Simulation summary

CsZnSb (P6₃/mmc) | r2SCAN+rVV10 | density 4.97 g/cc | decomposition energy ΔE_d (compound minus competing phases) -80 meV per atom | energy of cohesion 2.26 eV per atom
KHg₂ScTe₄ (C2/m) | r²SCAN | magnetic moment 0.00 μB/atom